Simulation summary

Q: What does SevenNet-l3i5 (machine-learned potential) give for ZnGaPO [Pca21]?
A: The unit cell volume (16 atoms) is 258.1 Å³.

Q: What does WC give for zinc-blende boron arsenide?
A: The unit cell volume is 108.6 Å³, the number of atoms in the cell is 8 and the volume per atom is 13.58 Å³.

Q: What does r2SCAN+rVV10 give for LiBiCu2O4 [P4/mmm]?
A: The unit cell volume is 90.72 Å³ and the number of formula units Z is 1.

Q: What does MACE-MPA-0+D3(BJ) (machine-learned potential) give for InGaO3 [R-3]?
A: The unit cell volume (hexagonal axes) is 340.2 Å³ and the number of formula units Z is 6.

Task: estimate the HSE06+D3 result for PbF2 [Fm-3m].
Answer: unit cell volume 205.9 Å³, number of atoms in the cell 12 and volume per atom 17.16 Å³

Task: estimate the DFT (LDA) result for SrAuGa6 [P4/mmm].
Answer: unit cell volume 154.9 Å³ and number of atoms in the cell 8

Q: What does SevenNet-l3i5 (machine-learned potential) give for ZrCo3 [Pm-3m]?
A: The unit cell volume (4 atoms) is 52.89 Å³.

Q: What does DFT (LDA) give for CuAu-ordered InGaP2 [P-4m2]?
A: The unit cell volume (4 atoms) is 88.04 Å³ and the volume per atom is 22.01 Å³.

Task: estimate the r2SCAN+U result for K3Ca2UO6 [C2/m].
Answer: unit cell volume (Z = 2) 387.1 Å³

Q: What does DFT (r2SCAN) give for Ca6SiGeN2 [Fm-3m]?
A: The unit cell volume (40 atoms) is 877.7 Å³.

Q: What does r2SCAN+U give for Na5Co3F12 [P-62m]?
A: The unit cell volume is 238.0 Å³ and the number of formula units Z is 1.

Q: What does DFT (r2SCAN) give for In4GaPAs4 [Imm2]?
A: The unit cell volume (20 atoms) is 534.4 Å³.

Task: estimate the r2SCAN+rVV10 result for RbNaRhCl6 [P312].
Answer: unit cell volume (9 atoms) 266.7 Å³

Task: estimate the PET-OMat-S (machine-learned potential) result for V2IrNiSi2 [R3m].
Answer: unit cell volume (hexagonal axes) 271.9 Å³ and number of atoms in the cell 18

Task: estimate the DFT (PBEsol) result for Co4IrAl5 [P4/mmm].
Answer: unit cell volume 117.2 Å³ and number of atoms in the cell 10

Q: What does DFT (PBE) give for MgCdZn2O4 [Cm]?
A: The unit cell volume (16 atoms) is 214.7 Å³ and the volume per atom is 13.42 Å³.

Task: estimate the r2SCAN+rVV10 result for MoO3·H2O [P21/c].
Answer: unit cell volume 276.4 Å³ and number of atoms in the cell 28

Task: estimate the PW91 result for zinc-blende ZnS [F-43m].
Answer: unit cell volume 163.8 Å³, number of formula units Z 4 and volume per atom 20.47 Å³

Q: What does DFT (r2SCAN) give for Pb3Hg2SSe4 [R3m]?
A: The unit cell volume (hexagonal axes, 30 atoms) is 1028 Å³.

Task: estimate the MACE-MPA-0 (machine-learned potential) result for Bi2FeScO6 [R3].
Answer: unit cell volume (hexagonal axes, Z = 3) 410.1 Å³

Q: What does r2SCAN+rVV10 give for InAl4N2P3 [R3m]?
A: The unit cell volume (hexagonal axes) is 514.4 Å³, the number of atoms in the cell is 30 and the volume per atom is 17.15 Å³.

Task: estimate the PET-OMat-S (machine-learned potential) result for CdMg2N2 [P-3m1].
Answer: unit cell volume (5 atoms) 65.23 Å³

Task: estimate the MACE-MPA-0 (machine-learned potential) result for InGaN2 [P3m1].
Answer: unit cell volume 55.32 Å³, number of formula units Z 1 and volume per atom 13.83 Å³

Q: What does PET-OMat-S (machine-learned potential) give for Sc2ZrN3 [P-3m1]?
A: The unit cell volume is 70.30 Å³, the number of atoms in the cell is 6 and the volume per atom is 11.72 Å³.